First-principles data

NaTlIBr (#160) by r²SCAN+rVV10 shifted to the HSE06 gap -> onset of direct absorption at 1 per μm 3.97 eV, calculated onset above band gap 0.59 eV, onset of direct absorption at 10 per μm 4.09 eV, direct absorption at 589 nm 0.00 per μm, efficiency of an ideal solar cell 0.5 μm thick by direct absorption 0.1 %
LiSc(BH4)4 (#37) by r²SCAN shifted to the HSE06 gap -> onset of direct absorption at 1 per μm 6.35 eV, calculated onset above band gap 0.20 eV, onset of direct absorption at 10 per μm 6.46 eV, direct absorption at 589 nm 0.00 per μm, efficiency of an ideal solar cell 0.5 μm thick by direct absorption 0.0 %
Cs3DyY2S6 (#12) by r²SCAN+rVV10 shifted to the HSE06 gap (remark: 4f levels left out) -> onset of direct absorption at 1 per μm 3.63 eV, calculated onset above band gap 0.59 eV, onset of direct absorption at 10 per μm 3.79 eV, direct absorption at 589 nm 0.00 per μm, efficiency of an ideal solar cell 0.5 μm thick by direct absorption 0.7 %
Sr2FeTaO6 (#14) by r²SCAN+U shifted to the HSE06 gap -> onset of direct absorption at 1 per μm 3.74 eV, calculated onset above band gap 0.10 eV, onset of direct absorption at 10 per μm 4.26 eV, direct absorption at 589 nm 0.00 per μm, efficiency of an ideal solar cell 0.5 μm thick by direct absorption 0.5 %